According to DFT-r2SCAN, orthorhombic CuAg6Au5 [#71] has an average partial charge on copper by Bader partitioning of 0.27 e, an average partial charge on silver by Bader partitioning of 0.18 e and an average partial charge on gold by Bader partitioning of -0.27 e.

According to DFT-r2SCAN, orthorhombic RbCuO2 [#63] has an average partial charge on rubidium by Bader partitioning of 0.86 e, an average partial charge on copper by Bader partitioning of 1.22 e and an average partial charge on oxygen by Bader partitioning of -1.04 e.